LaYMgHfO6 [P21] was studied in r2SCAN, where its conventional cell volume equals 252.6 Å³, its number of atoms in the cell equals 20 and its volume per atom equals 12.63 Å³.

Within r2SCANh, Cs4MnF6 [R-3c, #167] is found to have a volume of the conventional unit cell (hexagonal axes) of 1502 Å³ and a number of formula units Z of 6.

NdTh4As5 [I4/m] was studied in r2SCAN+rVV10, where its cell volume V equals 539.6 Å³ and its number of atoms in the cell equals 20.

CaLaNi2Ga4 [Amm2, #38] was studied in r2SCAN, where its volume of the conventional unit cell (16 atoms) equals 300.2 Å³.

SnSi2 [P6/mmm, #191] was studied in GFN1-xTB (tight binding) (remark: doubtful: it relaxed to a cell whose proportions differ from the given one's by over 8%), where its unit cell volume equals 51.24 Å³, its number of formula units Z equals 1 and its volume per atom equals 17.08 Å³.

AuIn2 [Fm-3m, #225] was studied in SevenNet-0 (machine-learned potential), where its cell volume V (Z = 4) equals 299.4 Å³.

MnCo3Ga8 [P4/mmm, #123] was studied in r2SCAN, where its unit cell volume equals 182.2 Å³, its number of formula units Z equals 1 and its volume per atom equals 15.18 Å³.

zirconium disulfide [P42/nmc, #137] was studied in PBE, where its cell volume V equals 124.6 Å³ and its number of formula units Z equals 2.

zirconium monoiodide [P-3m1, #164] was studied in rev-vdW-DF2, where its conventional cell volume equals 114.6 Å³ and its number of atoms in the cell equals 4.

Within SCAN+rVV10, LaCN2F [P21/m, #11] is found to have a unit-cell volume (10 atoms) of 132.2 Å³.

ZrNbSb [I4/mmm] was studied in r2SCAN+SOC, where its cell volume (12 atoms) equals 254.4 Å³ and its volume per atom equals 21.20 Å³.

strontium orthogermanate [P21/c, #14] was studied in rigid-ion Morse (force field), where its unit cell volume (Z = 4) equals 435.2 Å³.